Calculated properties

1. Ru/Co3/Ag1 (ε = +0.5%): PBEsol combined strain energy of the magnetic and cap layers 2.03 J/m^2